Task: estimate the r2SCAN meta-GGA result for Cu6LaSr2 [P6/mmm, No. 191].
Answer: Cu–Cu nearest-neighbor distance 2.44 Å, dNN(La–Cu) 3.19 Å and dNN(Sr–Cu) 3.21 Å

Q: What does r2SCAN meta-GGA give for LaZn2 [Imma]?
A: The Zn–Zn nearest-neighbor distance is 2.62 Å and the dNN(La–Zn) is 3.14 Å.

Task: estimate the r2SCAN meta-GGA result for CuCoS4 [P2/m].
Answer: S–S nearest-neighbor distance 2.05 Å, dNN(Co–S) 2.29 Å and dNN(Cu–S) 2.41 Å

Q: What does r2SCAN meta-GGA give for BaGa2Zn4 [Cmmm, No. 65]?
A: The dNN(Zn–Ga) is 2.58 Å and the dNN(Ba–Ga) is 3.39 Å.